Calculated properties

Compound & Space group & System & Method & Isomer shift against EuF3 (Eu) [mm/s] & Quadrupole coupling (Eu) [mm/s] & Field gradient Vzz (Eu) [×10²¹ V/m²] & Field gradient's asymmetry (Eu) \\
\hline
EuRh$_{2}$Ge$_{2}$ & I4/mmm, No. 139 & 151Eu Mössbauer effect & r2SCAN & -8.5 & -12.75 & -10.1 & 0.00 \\
EuCd2P2 & P-3m1 & 151Eu Mössbauer spectrum & r2SCAN & -11.3 & 2.15 & 1.71 & 0.00 \\
EuRu$_{2}$Ge$_{2}$ & I4/mmm, No. 139 & 151Eu Mössbauer effect & r2SCAN & -7.4 & -22.98 & -18.3 & 0.00 \\
EuAg$_{2}$InS$_{4}$ & I$\bar{4}$2m, No. 121 & 151Eu Mössbauer effect & r2SCAN & -10.1 & -11.54 & -9.18 & 0.00 \\
EuNi$_{2}$Sb$_{2}$ & I4/mmm, No. 139 & 151Eu Mössbauer effect & r2SCAN & -10.9 & -3.06 & -2.44 & 0.00 \\
Na3SrEu2Sb2As & Amm2 & 151Eu Mössbauer spectrum & r2SCAN+rVV10 & -11.1 & 10.85 & 8.63 & 0.09 \\
EuSi$_{2}$ (europium disilicide) & I4$_{1}$/amd, No. 141 & 151Eu Mössbauer effect & r2SCAN & -8.6 & -3.42 & -2.72 & 0.01 \\